Rb₃O in P-3m1, #164 by optB86b-vdW -> unit cell volume 173.4 Å³, number of formula units Z 1